DFT results

La3NiPt8 [Cm] was studied in r2SCAN, where its electrons per atom (filled shells, La 5d) equals 2.2, its band centre from the Fermi level (filled shells, La 5d) equals -3.33 eV, its electrons per atom (filled shells, La 4f) equals 0.2, its band centre from the Fermi level (filled shells, La 4f) equals -2.51 eV, its electrons per atom (filled shells, Ni 3d) equals 8.8 and its band centre from the Fermi level (filled shells, Ni 3d) equals -1.63 eV.
tetragonal AuLaPtSi₂ [P4/nmm] was studied in r2SCAN, where its electrons per atom (filled shells, Au 5d) equals 9.5, its band centre from the Fermi level (filled shells, Au 5d) equals -5.29 eV, its electrons per atom (filled shells, Si 3p) equals 2.9 and its band centre from the Fermi level (filled shells, Si 3p) equals -3.68 eV.
Within r2SCAN, orthorhombic HfNi₁₀Zr [Pmmm] is found to have an electrons per atom (filled shells, Hf 5d) of 3.0, a band centre from the Fermi level (filled shells, Hf 5d) of -3.01 eV, an electrons per atom (filled shells, Zr 4d) of 3.1, a band centre from the Fermi level (filled shells, Zr 4d) of -2.87 eV, an electrons per atom (filled shells, Ni 3d) of 8.8 and a band centre from the Fermi level (filled shells, Ni 3d) of -2.22 eV.
monoclinic CuInLa₄ [C2/c] was studied in r2SCAN, where its electrons per atom (filled shells, In 5s) equals 1.2, its band centre from the Fermi level (filled shells, In 5s) equals -5.36 eV, its electrons per atom (filled shells, In 5p) equals 2.1 and its band centre from the Fermi level (filled shells, In 5p) equals -1.31 eV.
orthorhombic Rh₄Si₄Zr₃ [Immm] was studied in r2SCAN, where its electrons per atom (filled shells, Zr 4d) equals 3.1, its band centre from the Fermi level (filled shells, Zr 4d) equals -2.62 eV, its electrons per atom (filled shells, Rh 4d) equals 8.3, its band centre from the Fermi level (filled shells, Rh 4d) equals -3.21 eV, its electrons per atom (filled shells, Si 3p) equals 2.9 and its band centre from the Fermi level (filled shells, Si 3p) equals -3.78 eV.
TlBiMn2O6 [R3] was studied in r²SCAN+U, where its electrons per atom (filled shells, Tl 6s) equals 0.9, its band centre from the valence band top (filled shells, Tl 6s) equals -6.83 eV, its electrons per atom (filled shells, Tl 6p) equals 0.7, its band centre from the valence band top (filled shells, Tl 6p) equals -4.72 eV, its electrons per atom (filled shells, Bi 6s) equals 1.8 and its band centre from the valence band top (filled shells, Bi 6s) equals -9.38 eV.
tetragonal CaCo₂Si₂ [I4/mmm] was studied in r2SCAN, where its electrons per atom (filled shells, Co 3d) equals 8.1, its band centre from the Fermi level (filled shells, Co 3d) equals -2.03 eV, its electrons per atom (filled shells, Si 3p) equals 3.2 and its band centre from the Fermi level (filled shells, Si 3p) equals -3.45 eV.
tetragonal CaCu₂Sb₂ [I4/mmm] was studied in r2SCAN, where its electrons per atom (filled shells, Cu 3d) equals 9.8, its band centre from the Fermi level (filled shells, Cu 3d) equals -3.46 eV, its electrons per atom (filled shells, Sb 5s) equals 1.7, its band centre from the Fermi level (filled shells, Sb 5s) equals -10.10 eV, its electrons per atom (filled shells, Sb 5p) equals 4.2 and its band centre from the Fermi level (filled shells, Sb 5p) equals -3.63 eV.
V3Cr2Ga2 [C2/m] was studied in r2SCAN, where its electrons per atom (filled shells, V 3d) equals 3.9, its band centre from the Fermi level (filled shells, V 3d) equals -1.55 eV, its electrons per atom (filled shells, Cr 3d) equals 5.1, its band centre from the Fermi level (filled shells, Cr 3d) equals -1.97 eV, its electrons per atom (filled shells, Ga 4s) equals 1.1 and its band centre from the Fermi level (filled shells, Ga 4s) equals -7.13 eV.
orthorhombic Cu₄Gd₃Ge₄ [Immm] was studied in r2SCAN, where its electrons per atom (filled shells, Ge 4s) equals 1.4, its band centre from the Fermi level (filled shells, Ge 4s) equals -8.85 eV, its electrons per atom (filled shells, Ge 4p) equals 3.2 and its band centre from the Fermi level (filled shells, Ge 4p) equals -2.80 eV.
Within r2SCAN, orthorhombic Ba₁₀N₉O₂₁Ta₁₀ [Pmmm] is found to have an electrons per atom (filled shells, Ba 5p) of 5.9, a band centre from the Fermi level (filled shells, Ba 5p) of -12.71 eV, an electrons per atom (filled shells, Ta 5d) of 2.5, a band centre from the Fermi level (filled shells, Ta 5d) of -5.23 eV, an electrons per atom (filled shells, O 2p) of 5.0 and a band centre from the Fermi level (filled shells, O 2p) of -5.11 eV.
Within r2SCAN, Sr2NiPt3Sb4 [P-4m2] is found to have an electrons per atom (filled shells, Sb 5p) of 3.7 and a band centre from the Fermi level (filled shells, Sb 5p) of -3.79 eV.
hexagonal CuGeSc [P6₃mc] was studied in r2SCAN, where its electrons per atom (filled shells, Sc 3d) equals 1.9, its band centre from the Fermi level (filled shells, Sc 3d) equals -2.63 eV, its electrons per atom (filled shells, Cu 3d) equals 9.7, its band centre from the Fermi level (filled shells, Cu 3d) equals -3.88 eV, its electrons per atom (filled shells, Ge 4s) equals 1.4 and its band centre from the Fermi level (filled shells, Ge 4s) equals -9.42 eV.
Within r2SCAN, tetragonal Au₂InTi₂ [P4/mbm] is found to have an electrons per atom (filled shells, Ti 3d) of 2.9, a band centre from the Fermi level (filled shells, Ti 3d) of -2.02 eV, an electrons per atom (filled shells, Au 5d) of 9.5, a band centre from the Fermi level (filled shells, Au 5d) of -5.72 eV, an electrons per atom (filled shells, In 5s) of 1.2 and a band centre from the Fermi level (filled shells, In 5s) of -6.30 eV.
Within r2SCAN, La5Cu2Ge [I4/mcm] is found to have an electrons per atom (filled shells, La 5d) of 2.3, a band centre from the Fermi level (filled shells, La 5d) of -1.47 eV, an electrons per atom (filled shells, La 4f) of 0.1, a band centre from the Fermi level (filled shells, La 4f) of -1.17 eV, an electrons per atom (filled shells, Cu 3d) of 9.6 and a band centre from the Fermi level (filled shells, Cu 3d) of -3.21 eV.
Within r²SCAN+rVV10, K8Bi2Po [Immm] is found to have an electrons per atom (filled shells, K 3p) of 6.0, a band centre from the valence band top (filled shells, K 3p) of -15.03 eV, an electrons per atom (filled shells, Bi 6s) of 1.8, a band centre from the valence band top (filled shells, Bi 6s) of -9.01 eV, an electrons per atom (filled shells, Bi 6p) of 4.8 and a band centre from the valence band top (filled shells, Bi 6p) of -0.41 eV.